First-principles data

monoclinic Ni₃Rh₄Ir₂ [C2/m, monoclinic] was studied in DFT-r2SCAN, where its Js equals 0.40 T and its DOS spin polarization at EF equals -15 %.

Within DFT-r2SCAN, tetragonal Tl₃Zn₂F₇ [I4/mmm, tetragonal] is found to have a mean atomic volume of 15.6 A^3/atom.

Within DFT-r2SCAN, monoclinic Hf₂Rh₃Zn₂ [C2/m, monoclinic] is found to have a L* (CIELAB colour) of 75, a color coordinate a* of 0.00, a CIELAB b* of 7 and a CIELAB chroma of 7.

Within DFT-r2SCAN, cubic Mn₄Co₈ZnIn₃ [Pm3̄m, cubic] ((110)-plane biaxial strain: +0.5%) is found to have a DOS near EF (about ±0.4 eV) of 0.903 states/eV per atom, a near-EF spin polarization of -46.90 % and a maximum site-projected spin moment of 3.611 μB.